Gd3YO6 in R-3
functional: PBE+U
volume of the conventional unit cell (hexagonal axes): 954.6 Å³
number of formula units Z: 6

tetragonal Rb2MnH4 in No. 139
functional: BEEF-vdW
remark: not the ground state; doubtful: it relaxed to a cell whose proportions differ from the given one's by over 8%
volume of the conventional unit cell: 254.8 Å³
number of atoms in the cell: 14

orthorhombic Rh3PtAl4 in No. 47
functional: r2SCAN+D3(BJ)+SOC
volume of the conventional unit cell (8 atoms): 106.5 Å³
volume per atom: 13.32 Å³

monoclinic Sr2Mg2Zn3AuGa4 in No. 8
functional: DFT-r2SCAN
volume of the conventional unit cell (Z = 2): 499.0 Å³

TeSe2 in R-3m
functional: DFT (LDA)
volume of the conventional unit cell (hexagonal axes): 234.1 Å³
number of formula units Z: 3

orthorhombic Ni3TeO6 in No. 58
functional: r2SCAN+U
volume of the conventional unit cell: 217.0 Å³
number of formula units Z: 2

orthorhombic SrMg2Ni in No. 63
functional: DFT-PBEsol
volume of the conventional unit cell: 373.3 Å³
number of formula units Z: 4

monoclinic U2Al in No. 12
functional: DFT-r2SCAN
volume of the conventional unit cell: 123.7 Å³
number of atoms in the cell: 6

tetragonal Ru2Co3Ni3 in No. 115
functional: DFT-PBE
remark: doubtful
volume of the conventional unit cell (8 atoms): 94.38 Å³
volume per atom: 11.80 Å³

trigonal RbKPdC2 in No. 156
functional: DFT-r2SCAN
volume of the conventional unit cell (Z = 1): 126.2 Å³

orthorhombic BiTaO4
functional: DFT-r2SCAN
volume of the conventional unit cell: 332.9 Å³
number of formula units Z: 4

MgH2 in Fm-3m
functional: PET-OMat-S (machine-learned potential)
volume of the conventional unit cell: 105.7 Å³
number of formula units Z: 4

cubic Li2Sn in No. 225
functional: DFT-PBEsol
volume of the conventional unit cell: 273.8 Å³
number of formula units Z: 4

Mn2TaSe6 in C2/m
functional: DFT-r2SCAN
volume of the conventional unit cell (18 atoms): 396.4 Å³

triclinic Ga5Cr(BO3)6 in No. 2
functional: DFT-r2SCAN
volume of the conventional unit cell: 257.4 Å³
number of formula units Z: 1

Zr2ScRh3 in Immm
functional: DFT-r2SCAN
volume of the conventional unit cell: 211.4 Å³
number of formula units Z: 2

tetragonal Ge3Si2 in No. 141
functional: GFN1-xTB (tight binding)
volume of the conventional unit cell: 466.4 Å³
number of formula units Z: 4
volume per atom: 23.32 Å³

hexagonal TaNbC2 in No. 187
functional: PET-OMat-S (machine-learned potential)
volume of the conventional unit cell: 53.23 Å³
number of formula units Z: 1

tetragonal ThMn4C4 in No. 87
functional: DFT-r2SCAN
volume of the conventional unit cell (18 atoms): 206.3 Å³

orthorhombic MnRu2 in No. 63
functional: DFT-r2SCAN
volume of the conventional unit cell: 160.6 Å³
number of atoms in the cell: 12

trigonal LiBaPt2Sn2 in No. 164
functional: DFT-r2SCAN
volume of the conventional unit cell (6 atoms): 142.9 Å³

orthorhombic Hf2Pt2GaBi in No. 25
functional: DFT-r2SCAN
volume of the conventional unit cell: 125.4 Å³
number of formula units Z: 1

ZnHfS2O in Cc
functional: DFT-HSE06
volume of the conventional unit cell (20 atoms): 350.2 Å³

rhombohedral YZnPO in No. 166
functional: r2SCAN+rVV10
volume of the conventional unit cell (hexagonal axes): 390.2 Å³
number of atoms in the cell: 24

Ba2RuSnO6 in P4/mmm
functional: LAK
volume of the conventional unit cell (10 atoms): 140.0 Å³
volume per atom: 14.00 Å³

orthorhombic Sc3Pt2In3 in No. 63
functional: DFT-r2SCAN
volume of the conventional unit cell (Z = 4): 668.8 Å³
volume per atom: 20.90 Å³

C14 Laves phase TaFe2
functional: DFT-r2SCAN
volume of the conventional unit cell: 161.4 Å³
number of atoms in the cell: 12

tetragonal Rb2CaMgBi2 in No. 115
functional: vdW-DF3-opt2
volume of the conventional unit cell (Z = 1): 228.6 Å³

monoclinic Al2Se2S in No. 9
functional: DFT-r2SCAN
volume of the conventional unit cell: 487.8 Å³
number of atoms in the cell: 20

monoclinic Cs2Ga2P2O in No. 12
functional: OFR2
volume of the conventional unit cell (Z = 2): 341.1 Å³
volume per atom: 24.37 Å³

tetragonal KLaFeTaO6 in No. 99
functional: MACE-MPA-0 (machine-learned potential)
remark: not the ground state
volume of the conventional unit cell (10 atoms): 130.5 Å³

monoclinic Fe2Co3PtNi6 in No. 6
functional: SevenNet-0 (machine-learned potential)
volume of the conventional unit cell: 135.9 Å³
number of formula units Z: 1